Simulation summary

When Ti2CrGa2 (space group P4/mbm) is calculated with PET-OMat-S (machine-learned potential) (remark: without LO-TO splitting), the top optical phonon is 348 cm⁻¹.